Ba₂Ag₂Cd₂S₅ (C2/m) by DFT (r2SCAN) => average volume per atom 24.7 Å^3/atom
Na2Mg2(SO4)3 (P213) by DFT (r2SCAN) => average volume per atom 12.4 Å^3/atom